Computed values

compound & symmetry & case & theory & remark & result \\
\hline
Ba4Hf3O10 & I4/mmm & Nb on Hf's site, site 2a at 0 0 0 & r2SCAN with HSE06 band edges & - & no. of unpaired electrons for defect charge +1 0.00; no. of unpaired electrons for defect charge 0 1; no. of unpaired electrons for defect charge -1 2 \\
AgIn5Se8 & P-42m & In on Se's site, site 4n at 0.28 0.28 0.88 & r2SCAN+rVV10 with HSE06 band edges & - & no. of unpaired electrons for defect charge +2 1; no. of unpaired electrons for defect charge +1 0.00; no. of unpaired electrons for defect charge 0 1 \\
MgSiAsP & No. 9 & silicon-on-magnesium antisite defect & r2SCAN with HSE06 band edges & - & no. of unpaired electrons for defect charge +2 0.00; no. of unpaired electrons for defect charge +1 1; no. of unpaired electrons for defect charge 0 0.00 \\
orpiment (arsenious sulfide) & - & selenium at the arsenic position, 4e site (0.1, 0.31, 0.23) & r2SCAN+rVV10 with HSE06 band edges & - & no. of unpaired electrons for defect charge +1 0.00; no. of unpaired electrons for defect charge 0 1; no. of unpaired electrons for defect charge -1 0.00 \\
rutile magnesium difluoride & - & yttrium at the magnesium position & r2SCAN with HSE06 band edges & further charges may be stable & no. of unpaired electrons for defect charge +1 0.00; no. of unpaired electrons for defect charge 0 1 \\
Ba$_{2}$CaPd$_{3}$O$_{6}$ & No. 69 & hydrogen in an interstitial position & r2SCAN with HSE06 band edges & further charges may be stable & no. of unpaired electrons for defect charge +1 0.00; no. of unpaired electrons for defect charge 0 1 \\
SrIn2O4 & Pnma & O vacancy, site 4c at 0.48 0.25 0.28 & r2SCAN with HSE06 band edges & further charges may be stable & no. of unpaired electrons for defect charge +2 0.00; no. of unpaired electrons for defect charge +1 1; no. of unpaired electrons for defect charge 0 0.00 \\
Zr3GeO8 & I-42m & Zr vacancy, site 4d at 0 0.5 0.25 & r2SCAN with HSE06 band edges & - & no. of unpaired electrons for defect charge +4 0.00; no. of unpaired electrons for defect charge +3 1; no. of unpaired electrons for defect charge +1 1; no. of unpaired electrons for defect charge 0 0.00; no. of unpaired electrons for defect charge -1 1; no. of unpaired electrons for defect charge -2 0.00 \\